DFT results

compound	symmetry	method	remark	magnetic moment [μB per formula unit]
HfAg2S3	C2/c	r²SCAN	-	0.00
MoPt2Co	Cmcm	r²SCAN	other calculations of this phase find no net moment	1.82
Bi2CsF7	C2/c	PBE	-	0.00
TlCoF6	R-3	PBEsol+U	another spin order may be lower	4.0
NiCoAg5Fe3	Pm	r²SCAN	another spin order may be lower	11.53
braunite Mn7SiO12	-	optB88-vdW	in its own antiferromagnetic order	0.00
BiCrSrCdSe6	F-43m	PBE	another spin order may be lower	2.60
Ta2La3N6	I4/mmm	r²SCAN	-	0.00
Rh2Os3NiTa2	P-4m2	r²SCAN	-	0.00
Ag3O6Se	Cmc21	r²SCAN	-	0.00
NiZnLa2O5	Ima2	r²SCAN+U	-	0.00
CoCeAs2	P4/nmm	PBEsol	another spin order may be lower	0.54
SnMnF6	R-3	HSE06	not the ground state	5.00
B2O3	P1	r²SCAN	-	0.00
Co2BaSb2	I4/mmm	TM	-	1.81
L10 GaMn	P4/mmm	PBE	other calculations of this phase find no net moment	2.49
InAgLa2	Fm-3m	r²SCAN	the magnetic order is undecided	0.3
PaHg3Se2F6	C2/m	r²SCAN+rVV10	-	0.00
Cu7Ti	Fm-3m	r²SCAN	-	1.17
Rb2SiAs2	Ibam	r²SCAN	-	0.00
V3Ta	Fm-3m	r²SCAN	-	0.00
Si9C9F	P3m1	r²SCAN+rVV10	-	0.00
LiYTe2	P3m1	PBE	-	0.00
CaUF5	P4/mmm	r²SCAN	-	0.00
NiMn2PdPt2Fe2	C2/m	LDA	another spin order may be lower	14.39
AlBe4LiN4	P21/m	r²SCAN	-	0.00
IrNi3Co6	P21/m	r²SCAN	-	14.05
K3TlSe2O6	P-3	HSE06	-	0.00
MgNi2Ge2O8	P-3c1	r²SCAN	-	0.00
Ni2ZrCaAs2	P63/mmc	r²SCAN+rVV10	-	0.00
CaSn2F6	P21/c	r²SCAN+rVV10	-	0.00
CrScO3	R3c	r²SCAN	-	0.00